When the palladium arsenide PdAs₂ (C2/c, no. 15) is calculated with r2SCAN shifted to the HSE06 gap, the theoretical onset above band gap is 0.14 eV, the onset of direct absorption at 10 per μm is 1.28 eV, the direct absorption at 589 nm is 37 per μm and the efficiency of an ideal solar cell 0.5 μm thick by direct absorption is 23.6 %.

When SbSiTe3 (R-3) is calculated with r2SCAN+rVV10 shifted to the HSE06 gap, the theoretical onset above band gap is 0.27 eV, the onset of direct absorption at 10 per μm is 1.52 eV, the direct absorption at 589 nm is 38 per μm and the efficiency of an ideal solar cell 0.5 μm thick by direct absorption is 25.1 %.

When Rb₂TeS (Pnma, no. 62) is calculated with r2SCAN+rVV10 shifted to the HSE06 gap, the theoretical onset above band gap is 0.29 eV, the onset of direct absorption at 10 per μm is 3.20 eV, the direct absorption at 589 nm is 0.00 per μm and the efficiency of an ideal solar cell 0.5 μm thick by direct absorption is 4.5 %.

We ran r2SCAN shifted to the HSE06 gap on KCuTiS3 (P21/m) and found that its theoretical onset above band gap is 0.20 eV, its onset of direct absorption at 10 per μm is 2.00 eV, its direct absorption at 589 nm is 16 per μm and its efficiency of an ideal solar cell 0.5 μm thick by direct absorption is 24.1 %.

When Ba5Si2N6 (P212121) is calculated with r2SCAN shifted to the HSE06 gap, the theoretical onset above band gap is 0.22 eV, the onset of direct absorption at 10 per μm is 3.25 eV, the direct absorption at 589 nm is 0.00 per μm and the efficiency of an ideal solar cell 0.5 μm thick by direct absorption is 8.6 %.

When Ba₂GeO₂Te₂ (P2₁/m, no. 11) is calculated with r2SCAN+rVV10 shifted to the HSE06 gap, the theoretical onset above band gap is 0.78 eV, the onset of direct absorption at 10 per μm is 2.70 eV, the direct absorption at 589 nm is 0.014 per μm and the efficiency of an ideal solar cell 0.5 μm thick by direct absorption is 10.5 %.

When Na2PrErSe4 (P2/m) is calculated with r2SCAN+rVV10 shifted to the HSE06 gap (remark: 4f levels left out), the theoretical onset above band gap is 0.69 eV, the onset of direct absorption at 10 per μm is 3.42 eV, the direct absorption at 589 nm is 0.00 per μm and the efficiency of an ideal solar cell 0.5 μm thick by direct absorption is 4.3 %.

We ran r2SCAN+rVV10 shifted to the HSE06 gap on the mercury arsenide HgAs (R3̄m, no. 166) and found that its theoretical onset above band gap is 0.95 eV, its onset of direct absorption at 10 per μm is 1.69 eV, its direct absorption at 589 nm is 29 per μm and its efficiency of an ideal solar cell 0.5 μm thick by direct absorption is 6.6 %.

We ran r2SCAN+rVV10 shifted to the HSE06 gap on the rubidium indium bismuth hydride RbInBiH (R3m, no. 160) and found that its theoretical onset above band gap is 0.02 eV, its direct absorption at 589 nm is 12 per μm and its efficiency of an ideal solar cell 0.5 μm thick by direct absorption is 13.0 %.

When In2Sn3Br8 (C2/m) is calculated with r2SCAN+rVV10 shifted to the HSE06 gap, the theoretical onset above band gap is 0.12 eV, the onset of direct absorption at 10 per μm is 3.01 eV, the direct absorption at 589 nm is 0.00 per μm and the efficiency of an ideal solar cell 0.5 μm thick by direct absorption is 15.8 %.

We ran r2SCAN shifted to the HSE06 gap on NaZn₄AsP₂ (R3̄m, no. 166) and found that its theoretical onset above band gap is 0.52 eV, its onset of direct absorption at 10 per μm is 2.30 eV, its direct absorption at 589 nm is 1.8 per μm and its efficiency of an ideal solar cell 0.5 μm thick by direct absorption is 16.8 %.

When Rb2BaThSe4 (P2/m) is calculated with r2SCAN+rVV10 shifted to the HSE06 gap, the theoretical onset above band gap is 0.64 eV, the onset of direct absorption at 10 per μm is 3.54 eV, the direct absorption at 589 nm is 0.00 per μm and the efficiency of an ideal solar cell 0.5 μm thick by direct absorption is 3.0 %.

We ran r2SCAN shifted to the HSE06 gap on LiCeClF4 (C2/m) and found that its theoretical onset above band gap is 0.23 eV, its onset of direct absorption at 10 per μm is 2.81 eV, its direct absorption at 589 nm is 0.00 per μm and its efficiency of an ideal solar cell 0.5 μm thick by direct absorption is 9.2 %.

When Cu10Fe2Sb4S13 (I-42m) is calculated with r2SCAN shifted to the HSE06 gap, the theoretical onset above band gap is 0.09 eV, the onset of direct absorption at 10 per μm is 1.54 eV, the direct absorption at 589 nm is 35 per μm and the efficiency of an ideal solar cell 0.5 μm thick by direct absorption is 29.7 %.

When SrFePuO5 (C2/c) is calculated with r2SCAN+U shifted to the HSE06 gap, the theoretical onset above band gap is 0.16 eV, the onset of direct absorption at 10 per μm is 3.55 eV, the direct absorption at 589 nm is 0.00 per μm and the efficiency of an ideal solar cell 0.5 μm thick by direct absorption is 5.5 %.

We ran r2SCAN shifted to the HSE06 gap on Np₂Zr₂O₅Se₂ (I4/mmm, no. 139) and found that its theoretical onset above band gap is 0.00 eV, its onset of direct absorption at 10 per μm is 2.37 eV, its direct absorption at 589 nm is 7.1 per μm and its efficiency of an ideal solar cell 0.5 μm thick by direct absorption is 30.8 %.

We ran r2SCAN+rVV10 shifted to the HSE06 gap on Ba2ScGaTe5 (Cmc21) and found that its theoretical onset above band gap is 0.10 eV, its onset of direct absorption at 10 per μm is 2.53 eV, its direct absorption at 589 nm is 6.5 per μm and its efficiency of an ideal solar cell 0.5 μm thick by direct absorption is 28.9 %.

When the niobium vanadium chloride NbVCl₆ (P3̄1m, no. 162) is calculated with r2SCAN+U+rVV10 shifted to the HSE06 gap, the theoretical onset above band gap is 0.91 eV, the onset of direct absorption at 10 per μm is 2.76 eV, the direct absorption at 589 nm is 0.22 per μm and the efficiency of an ideal solar cell 0.5 μm thick by direct absorption is 17.7 %.

When the sodium bismuth manganese oxide NaBi₂MnO₆ (R3, no. 146) is calculated with r2SCAN+U shifted to the HSE06 gap, the theoretical onset above band gap is 0.17 eV, the onset of direct absorption at 10 per μm is 1.52 eV, the direct absorption at 589 nm is 0.12 per μm and the efficiency of an ideal solar cell 0.5 μm thick by direct absorption is 21.0 %.

When K₂SBr₂Cl₄ (I4/m, no. 87) is calculated with r2SCAN+rVV10 shifted to the HSE06 gap, the theoretical onset above band gap is 0.46 eV, the onset of direct absorption at 10 per μm is 2.79 eV, the direct absorption at 589 nm is 0.00 per μm and the efficiency of an ideal solar cell 0.5 μm thick by direct absorption is 6.7 %.

When KOsONCl₅ (P2₁/m, no. 11) is calculated with r2SCAN+rVV10 shifted to the HSE06 gap, the theoretical onset above band gap is 0.00 eV, the onset of direct absorption at 10 per μm is 2.05 eV and the efficiency of an ideal solar cell 0.5 μm thick by direct absorption is 21.6 %.

We ran r2SCAN shifted to the HSE06 gap on the silver scandium selenide AgScSe₂ (R3m, no. 160) and found that its theoretical onset above band gap is 0.84 eV, its onset of direct absorption at 10 per μm is 2.76 eV, its direct absorption at 589 nm is 0.00 per μm and its efficiency of an ideal solar cell 0.5 μm thick by direct absorption is 7.1 %.

When Rb₂In₂Sb₂O (C2/m, no. 12) is calculated with r2SCAN+rVV10 shifted to the HSE06 gap, the theoretical onset above band gap is 0.32 eV, the onset of direct absorption at 10 per μm is 2.16 eV, the direct absorption at 589 nm is 7.3 per μm and the efficiency of an ideal solar cell 0.5 μm thick by direct absorption is 25.5 %.

When the thallium chromium zirconium selenide Tl₂CrZr₂Se₆ (C2/m, no. 12) is calculated with r2SCAN+rVV10 shifted to the HSE06 gap, the theoretical onset above band gap is 0.21 eV, the onset of direct absorption at 10 per μm is 1.05 eV, the direct absorption at 589 nm is 3.6 per μm and the efficiency of an ideal solar cell 0.5 μm thick by direct absorption is 21.8 %.

We ran r2SCAN+rVV10 shifted to the HSE06 gap on the sodium cerium iodide Na₂CeI₆ (R3̄, no. 148) and found that its theoretical onset above band gap is 0.36 eV, its onset of direct absorption at 10 per μm is 2.36 eV, its direct absorption at 589 nm is 0.018 per μm and its efficiency of an ideal solar cell 0.5 μm thick by direct absorption is 14.5 %.

We ran r2SCAN shifted to the HSE06 gap on the lithium scandium neptunium selenide Li₄Sc₃NpSe₈ (R3̄m, no. 166) and found that its theoretical onset above band gap is 0.13 eV, its onset of direct absorption at 10 per μm is 2.21 eV, its direct absorption at 589 nm is 5.9 per μm and its efficiency of an ideal solar cell 0.5 μm thick by direct absorption is 27.7 %.

When the lithium barium plutonium selenide LiBaPuSe₃ (Cmcm, no. 63) is calculated with r2SCAN+rVV10 shifted to the HSE06 gap, the theoretical onset above band gap is 0.33 eV, the onset of direct absorption at 10 per μm is 3.71 eV, the direct absorption at 589 nm is 0.00 per μm and the efficiency of an ideal solar cell 0.5 μm thick by direct absorption is 12.0 %.

When CuRhSnSe4 (Imma) is calculated with r2SCAN shifted to the HSE06 gap, the theoretical onset above band gap is 0.32 eV, the onset of direct absorption at 10 per μm is 1.62 eV, the direct absorption at 589 nm is 30 per μm and the efficiency of an ideal solar cell 0.5 μm thick by direct absorption is 19.7 %.

We ran r2SCAN shifted to the HSE06 gap on CsAg3S2 (C2/m) and found that its theoretical onset above band gap is 0.07 eV, its onset of direct absorption at 10 per μm is 2.61 eV, its direct absorption at 589 nm is 6.4 per μm and its efficiency of an ideal solar cell 0.5 μm thick by direct absorption is 30.5 %.

When SnHSe₂ (Pm, no. 6) is calculated with r2SCAN+rVV10 shifted to the HSE06 gap, the theoretical onset above band gap is 0.51 eV, the onset of direct absorption at 10 per μm is 1.95 eV, the direct absorption at 589 nm is 9.4 per μm and the efficiency of an ideal solar cell 0.5 μm thick by direct absorption is 7.8 %.

We ran r2SCAN shifted to the HSE06 gap on BaSrPuN3 (C2/c) and found that its theoretical onset above band gap is 0.10 eV, its onset of direct absorption at 10 per μm is 1.53 eV, its direct absorption at 589 nm is 16 per μm and its efficiency of an ideal solar cell 0.5 μm thick by direct absorption is 29.4 %.

We ran r2SCAN shifted to the HSE06 gap on the dysprosium rhenium oxide Dy₂ReO₅ (I4/m, no. 87) (remark: 4f levels left out) and found that its theoretical onset above band gap is 0.09 eV, its onset of direct absorption at 10 per μm is 3.75 eV, its direct absorption at 589 nm is 1.7 per μm and its efficiency of an ideal solar cell 0.5 μm thick by direct absorption is 18.4 %.